Calculated properties

DFT (r2SCAN) run on Cu4Al (P213), at a temperature of 600 K finished: ω at 50% κph accumulation = 48 cm^-1, ω at 90% κph accumulation = 120 cm^-1